Calculations on PtYP (P$\bar{6}$m2) with r²SCAN yield a ρλ figure of merit along the worst transport axis of 18.7 ×10⁻¹⁶ Ω m².
With r²SCAN, we obtain for CuSc$_2$Si$_3$ (Fmmm) a ρλ figure of merit along the worst transport axis of 27.4 ×10⁻¹⁶ Ω m².
With r²SCAN, we obtain for Ag2InBSe4 (I-4) a rate of change of the band gap with pressure of 51.8 meV/GPa, a calculated band gap volume deformation potential of -3.21 eV, a calculated direct-gap volume deformation potential a$_V$ of -3.03 eV and a bulk modulus under hydrostatic loading of 62.0 GPa.
Calculations on MnCuBaS$_3$ (P2$_1$/m) with PBEsol+DMFT yield a largest long-lived d-shell local moment in the paramagnetic state of 3.819 Bohr magnetons and a max. d-shell μ$_{inst}$ of 3.952 Bohr magnetons.
Calculations on Mg7Cd8SnSi16P32 (P-4) with r2SCANh yield a calculated band gap including spin-orbit coupling of 0.41 eV, a density ρ of 3.23 g/cc and a ΔE vs. competing phases of 25 meV/atom.
With r2SCAN with HSE06 band edges, we obtain for a F vacancy (V$_{F}$) in CuBaSeF (P4/nmm) (at the chemical potential limit most favorable to the defect) a midgap formation energy of 1.96 eV.
Calculations on cubic BaPbO3 (Pm-3m) with r²SCAN yield a formation enthalpy of -1.90 eV/atom.
Calculations on C$_{18}$H$_{18}$S$_4$ (P2$_1$/c) with r2SCAN with spin–orbit coupling yield a spin splitting ΔE$_{VB}$ of 0.00 meV, a VB spin-splitting coefficient α of 0.00 eV Å, a spin splitting Δ$_{CB}$ of 0.00 meV and a spin-splitting strength α in the conduction band of 0.00 eV Å.
Calculations on AlMnO$_3$ (P$\bar{1}$) (at T = 300 K) with r2SCAN+U yield a phononic part of the thermal conductivity of 18 W/(m K), a κ$_{lat}$ without phonon-isotope scattering of 18 W/(m K), a κ$_L$ at 100 nm grain size of 11 W/(m K), a lattice thermal diffusivity α$_L$ of 6.0 mm²/s, a constant-volume heat capacity of 3.07 MJ/(m³ K) and a heat-capacity-weighted anharmonic phonon linewidth as a percentage of frequency of 1.1.
Calculations on BeZn4Se3Te2 (Imm2) (-0.5% uniaxial strain along [010]) with HSE yield a calculated lowest direct bandgap of 2.259 eV.
With GGA-PBEsol, we obtain for W3Zn (Pm-3n) a formation enthalpy of 0.18 eV/atom.
Calculations on bismuth zinc titanate (Amm2) with r²SCAN yield an electron effective mass along a of 0.43 mₑ, a b-axis electron effective mass of 0.52 mₑ and an effective electron mass in the c direction of 0.58 mₑ.
Calculations on Ni$_5$Ca (P6/mmm) with GGA-PBEsol yield a calculated bandgap of 0.00 eV.
Calculations on the 119Sn Mössbauer spectrum of Ti8Sn4ON3 (P-3m1) with r²SCAN yield a mean isomer shift δ with respect to CaSnO$_3$ or SnO$_2$ of 2.01 mm/s.
Calculations on orthorhombic V$_2$B$_3$ (111) on an orthorhombic YSi (010) substrate with r2SCAN+rVV10 yield a work of separation of 2.43 J/m^2, a shortest interfacial contact distance of 2.34 Å and a ΔΦ (film relative to the substrate) of 2.38 eV.
Calculations on the c-BN (110)/TiB$_2$ interface with r²SCAN yield an interfacial energy γ of 3.64 J/m^2.
Calculations on a F substitutional on Te (F$_{Te}$) in ordered CdTe$_{0.2}$S$_{0.8}$ (I$\bar{4}$m2) (at the chemical potential limit most favorable to the defect) with r2SCAN+rVV10 with HSE06 band edges (remark: further charges may be stable) yield an energy of formation for net charge +1 with the electron chemical potential at the VBM of -0.12 eV and an energy of formation for net charge -1 with the electron chemical potential at the VBM of 1.89 eV.
Calculations on SrBF$_5$ (Pmn2$_1$) with AM05 (remark: doubtful: it includes the strain energy of another functional's geometry) yield a formation enthalpy of -3.27 eV/atom.
With r²SCAN, we obtain for a neutral Se vacancy (V$_{Se}$) (site 2 of 3) in ZnY$_6$Se$_5$ (C2/m) (36 atoms per supercell, pure elements as reference) a formation enthalpy of 4.65 eV.
Calculations on K2LiHoCl6 (P21/c) with r2SCAN+rVV10 (remark: 4f levels left out) yield a calculated minimum direct energy gap of 5.96 eV.
Calculations on LiNa$_2$AsSe$_4$ (I$\bar{4}$) with r2SCAN+rVV10 yield a VB1–VB2 splitting of 0.00 eV.
With LDA, we obtain for PdPtSi (F$\bar{4}$3m) a formation enthalpy of -0.71 eV/atom.
Calculations on Zn$_{20}$O$_{19}$ (Pm) with HSE yield a calculated bandgap of 2.39 eV.
With HSE, we obtain for pseudocubic cadmium indium selenide (keeping the MgIn$_2$Se$_4$ lattice) a calculated lowest direct bandgap of 1.850 eV. When unstrained CdIn2Se4 (α, P-42m) is measured, the smallest direct gap is 1.65 eV (thermoreflectance).